First-principles data

Compound	Symmetry	Functional	Unit cell volume (7 atoms) [Å³]	Volume per atom [Å³]
hexagonal potassium calcium carbonate fluoride	P-6m2	DFT (r2SCAN)	99.61	14.23